Simulation summary

compound, space group, theory, result
CsCdAuSe₂, Cmme, DFT-HSE06, calculated Eg^dir 3.08 eV; bandgap calculated with spin–orbit coupling (SOC) 2.69 eV; calculated SOC-corrected minimum direct gap 2.94 eV
Rb₂UTaS₆, R3̄m, DFT-HSE06, calculated Eg^dir 0.79 eV